Calculated properties

crystal  space group  system  method  remark  E_form (EF at midgap) [eV]
Ca3Ge2As4  #14  selenium dopant on an arsenic site, 4e site at (0.0, 0.56, 0.75), most favorable growth conditions for the defect  r²SCAN with HSE06 band edges  further charges may be stable  0.91
ordered In0.875Al0.125P  #216  silicon dopant on an aluminum site, at the allowed chemical potentials that minimize its formation energy  r²SCAN+rVV10 with HSE06 band edges  -  0.25
GaPoBr  #14  nickel dopant on a gallium site, at the allowed chemical potentials that minimize its formation energy  r²SCAN+rVV10 with HSE06 band edges  further charges may be stable  1.24
zinc aluminum sulfide  #227  magnesium dopant on an aluminum site, at the allowed chemical potentials that minimize its formation energy  r²SCAN with HSE06 band edges  further charges may be stable  0.24
orthorhombic dibarium silicate  -  potassium dopant on a barium site, 4c site at fractional coordinates (0.34, 0.25, 0.92), growth optimized for forming this defect  r²SCAN with HSE06 band edges  further charges may be stable  -1.12
AgCuGeSe3  Cc  interstitial Se, in the growth that favours it most  r²SCAN with HSE06 band edges  further charges may be stable  2.09
Ba2GeSb4S10  #135  missing antimony atom, 8h site at (0.13, 0.41, 0), under the most favorable growth conditions for the defect  r²SCAN+rVV10 with HSE06 band edges  further charges may be stable  0.87
ordered ZnSnAs1.5P0.5  #5  carbon dopant on a phosphorus site, at the allowed chemical potentials that minimize its formation energy  r²SCAN+rVV10 with HSE06 band edges  -  2.19
CaTe2  #205  nitrogen dopant on a tellurium site, at the allowed chemical potentials that minimize its formation energy  r²SCAN+rVV10 with HSE06 band edges  -  3.33
Ta2FePtSn2  #122  indium dopant on a tin site, at the allowed chemical potentials that minimize its formation energy  r²SCAN with HSE06 band edges  -  0.64
Cs5Nb2S4Cl9  #71  missing chlorine atom, crystallographic site 8l, frac. coords. 0 0.25 0.13, growth regime where the defect forms most easily  r²SCAN+rVV10 with HSE06 band edges  -  1.46
ordered Cd0.5Zn0.5S  #115  nitrogen dopant on a sulfur site, at the allowed chemical potentials that minimize its formation energy  r²SCAN with HSE06 band edges  -  2.55
Mg3ZnO4  Pm-3m  Zn on Mg's site, in the growth that favours it most  r²SCAN with HSE06 band edges  -  0.29
Bi12SiO20  I23  Ni on Bi's site, in the growth that favours it most  r²SCAN with HSE06 band edges  -  1.33
ordered Hg0.5Cd0.5Te0.5Se0.5  #160  missing tellurium atom, at the allowed chemical potentials that minimize its formation energy  r²SCAN+rVV10 with HSE06 band edges  further charges may be stable  1.03
IGZO  #160  iridium dopant on an indium site, at the allowed chemical potentials that minimize its formation energy  r²SCAN with HSE06 band edges  -  0.27
BiGaIr2S6  #11  gallium on the iridium site, 2e site at (0.46, 0.25, 0.35), most favorable growth conditions for the defect  r²SCAN with HSE06 band edges  -  0.10
RhSnS  #14  bromine dopant on a sulfur site, at the allowed chemical potentials that minimize its formation energy  r²SCAN with HSE06 band edges  further charges may be stable  1.51
Ti2Ir2BiAs  #6  interstitial hydrogen atom, at the allowed chemical potentials that minimize its formation energy  r²SCAN with HSE06 band edges  -  1.41
bismuth metasilicate  #36  missing oxygen atom, Wyckoff position 8b at (0.25, 0.49, 0.22), most favourable chemical potential limit for the defect  r²SCAN with HSE06 band edges  further charges may be stable  0.51
CaSc2S4  #62  scandium on the calcium site, at the allowed chemical potentials that minimize its formation energy  r²SCAN with HSE06 band edges  -  0.17
SrP2  #14  missing phosphorus atom, 4e site at (0.43, 0.6, 0.28), most favorable growth conditions for the defect  r²SCAN with HSE06 band edges  -  1.10
Ag7PS6  P213  N on S's site, site 12b at 0.11 0.62 0.12, in the growth that favours it most  r²SCAN with HSE06 band edges  -  2.30
Sr3WN4  #31  missing nitrogen atom, 2a (0, 0.82, 0.14), allowed μi giving the lowest defect ΔHf  r²SCAN with HSE06 band edges  further charges may be stable  0.46
diamond (carbon)  -  interstitial oxygen atom, at the allowed chemical potentials that minimize its formation energy  r²SCAN with HSE06 band edges  further charges may be stable  9.50
LiTlNd2Mo4O16  #15  zirconium dopant on a neodymium site, at the allowed chemical potentials that minimize its formation energy  r²SCAN with HSE06 band edges  further charges may be stable  0.76
wurtzite zinc monoxide  #186  antimony dopant on a zinc site, at the allowed chemical potentials that minimize its formation energy  r²SCAN with HSE06 band edges  further charges may be stable  0.58
Mg2HgS3  #43  missing sulfur atom, Wyckoff position 16b at (0.01, 0.08, 0.88), most favourable chemical potential limit for the defect  r²SCAN with HSE06 band edges  further charges may be stable  1.84
K2AgSbS4  Pnn2  K vacancy, site 2b at 0 0.5 0.34, in the growth that favours it most  r²SCAN+rVV10 with HSE06 band edges  further charges may be stable  0.29
indium tellurate  #150  magnesium dopant on an indium site, Wyckoff position 3f (0.71, 0, 0.5), growth conditions most favorable for the defect  r²SCAN with HSE06 band edges  further charges may be stable  1.31
Sc2(SeO3)3  P63/m  C on O's site, site 12i at 0.17 0.75 0.58, in the growth that favours it most  r²SCAN with HSE06 band edges  further charges may be stable  5.82
caesium hydroxide  #62  fluorine dopant on an oxygen site, at the allowed chemical potentials that minimize its formation energy  r²SCAN with HSE06 band edges  further charges may be stable  0.22